Computed values

PBE run on TiNbO₄ (Imm2) finished: unit cell volume (12 atoms) = 221.6 Å³
PBEsol run on Pb₆S₅Te (C2/m) finished: cell volume = 647.3 Å³, number of atoms in the cell = 24
PBE+D3(BJ) run on Sc4Se3Te3 (P2/m) finished: unit-cell volume (10 atoms) = 259.3 Å³
PBEsol run on Co5As (Cmmm) finished: cell volume = 128.9 Å³, number of formula units Z = 2, volume per atom = 10.74 Å³
MACE-MPA-0+D3(BJ) (machine-learned potential) run on double perovskite Ba₂InTaO₆ finished: unit cell volume (40 atoms) = 580.6 Å³, volume per atom = 14.51 Å³
HSE06+D3 run on LuRh₂ Laves phase finished: unit cell volume (24 atoms) = 389.8 Å³
optB88-vdW run on LaHI₂ (R3m) finished: conventional cell volume (hexagonal axes, 12 atoms) = 366.2 Å³, volume per atom = 30.52 Å³
PET-OMat-S (machine-learned potential) run on Fe₆Co₄NiPt (C2/m) finished: volume of the conventional unit cell = 287.5 Å³, number of formula units Z = 2, volume per atom = 11.98 Å³
vdW-DF3-opt2 run on TiSnS₂Se₂ (P1) finished: unit cell volume = 137.6 Å³, number of atoms in the cell = 6
PET-OMat-S (machine-learned potential) run on NiCu₃ (Pmmm) finished: unit cell volume (4 atoms) = 45.89 Å³
r²SCAN+U run on FeRh₂O₆ (P4₂/mnm) finished: unit cell volume (18 atoms) = 186.8 Å³
r2SCAN run on C40 TiSi₂ finished: unit cell volume = 125.8 Å³, number of atoms in the cell = 9
r2SCAN run on Ca₂AlO₃Br (P4/nmm) finished: unit cell volume (14 atoms) = 208.9 Å³
r2SCAN run on Sr₃Al₂ZrO₉ (P3̄m1) finished: unit cell volume = 180.0 Å³, number of atoms in the cell = 15, volume per atom = 12.00 Å³
PBEsol run on CsCl-type LiPb finished: conventional cell volume (Z = 1) = 43.26 Å³, volume per atom = 21.63 Å³
Stillinger-Weber (force field) run on Cd₇S₆Se (R3m) finished: unit-cell volume (hexagonal axes) = 1060 Å³, number of atoms in the cell = 42